Calculated properties

When Sc3C [C2/m] is calculated with DFT (r2SCAN), the spin polarisation of the current, negative for the minority spin is 20 %, the lowest plasma frequency of any direction is 1.51 eV, the highest plasma frequency of any direction is 2.33 eV, the resistivity times mean free path is 24.3 10⁻¹⁶ Ω m², the resistivity times mean free path, along the best axis is 18.6 10⁻¹⁶ Ω m² and the resistivity times mean free path, along the worst axis is 40.1 10⁻¹⁶ Ω m².
When Ta₂Pb₂CS₂ [R3̄m] is calculated with DFT (r2SCAN), the spin polarisation of the current, negative for the minority spin is 0.00 %, the lowest plasma frequency of any direction is 1.69 eV, the highest plasma frequency of any direction is 5.77 eV, the resistivity times mean free path is 19.4 10⁻¹⁶ Ω m², the resistivity times mean free path, along the best axis is 13.9 10⁻¹⁶ Ω m² and the resistivity times mean free path, along the worst axis is 100.4 10⁻¹⁶ Ω m².
We ran DFT (r2SCAN) on ordered Hg₀.₂₅Cd₀.₇₅ [Pm3̄m] and found that its spin polarisation of the current, negative for the minority spin is 0.00 %, its lowest plasma frequency of any direction is 9.15 eV, its highest plasma frequency of any direction is 9.15 eV, its resistivity times mean free path is 8.7 10⁻¹⁶ Ω m², its resistivity times mean free path, along the best axis is 8.7 10⁻¹⁶ Ω m² and its resistivity times mean free path, along the worst axis is 8.7 10⁻¹⁶ Ω m².
When Ru3Si [P4/mmm] is calculated with DFT (r2SCAN), the spin polarisation of the current, negative for the minority spin is 0.00 %, the lowest plasma frequency of any direction is 4.93 eV, the highest plasma frequency of any direction is 6.28 eV, the resistivity times mean free path is 8.3 10⁻¹⁶ Ω m², the resistivity times mean free path, along the best axis is 7.4 10⁻¹⁶ Ω m² and the resistivity times mean free path, along the worst axis is 11.4 10⁻¹⁶ Ω m².
We ran DFT (r2SCAN) on In₅SnTe₆ [P3̄m1] and found that its spin polarisation of the current, negative for the minority spin is 0.00 %, its lowest plasma frequency of any direction is 3.86 eV, its highest plasma frequency of any direction is 4.23 eV, its resistivity times mean free path is 21.2 10⁻¹⁶ Ω m², its resistivity times mean free path, along the best axis is 19.7 10⁻¹⁶ Ω m² and its resistivity times mean free path, along the worst axis is 22.1 10⁻¹⁶ Ω m².
When Zr2GeTe [R3m] is calculated with DFT (r2SCAN), the spin polarisation of the current, negative for the minority spin is 0.00 %, the lowest plasma frequency of any direction is 0.74 eV, the highest plasma frequency of any direction is 1.05 eV, the resistivity times mean free path is 173.4 10⁻¹⁶ Ω m², the resistivity times mean free path, along the best axis is 144.4 10⁻¹⁶ Ω m² and the resistivity times mean free path, along the worst axis is 289.6 10⁻¹⁶ Ω m².
We ran DFT (r2SCAN) on HfZr3O [Pm-3m] and found that its spin polarisation of the current, negative for the minority spin is 0.00 %, its lowest plasma frequency of any direction is 4.63 eV, its highest plasma frequency of any direction is 4.63 eV, its resistivity times mean free path is 11.2 10⁻¹⁶ Ω m², its resistivity times mean free path, along the best axis is 11.2 10⁻¹⁶ Ω m² and its resistivity times mean free path, along the worst axis is 11.2 10⁻¹⁶ Ω m².
We ran DFT (r2SCAN) on Cu₂Si₂As₃P [Cmm2] and found that its spin polarisation of the current, negative for the minority spin is 0.00 %, its lowest plasma frequency of any direction is 2.40 eV, its highest plasma frequency of any direction is 4.33 eV, its resistivity times mean free path is 21.5 10⁻¹⁶ Ω m², its resistivity times mean free path, along the best axis is 16.6 10⁻¹⁶ Ω m² and its resistivity times mean free path, along the worst axis is 40.2 10⁻¹⁶ Ω m².
When Ir₂Sn₃ [P3̄m1] is calculated with DFT (r2SCAN), the spin polarisation of the current, negative for the minority spin is 0.00 %, the lowest plasma frequency of any direction is 3.39 eV, the highest plasma frequency of any direction is 4.79 eV, the resistivity times mean free path is 20.8 10⁻¹⁶ Ω m², the resistivity times mean free path, along the best axis is 17.9 10⁻¹⁶ Ω m² and the resistivity times mean free path, along the worst axis is 30.9 10⁻¹⁶ Ω m².